Ag$_2$Cd$_3$ [P4/mmm, tetragonal] | DFT-PBEsol | cell volume (Z = 2): 185.5 Å³ | volume per atom: 18.55 Å³